First-principles data

Rb2S2O3·H2O [C2/m]
functional: r²SCAN
effective mass of electrons at an angle of 4° to the normal of the ab plane: 0.57 mₑ
electron effective mass me* along the b direction: 0.95 mₑ
conduction-band effective mass at 4° from the a axis: 0.99 mₑ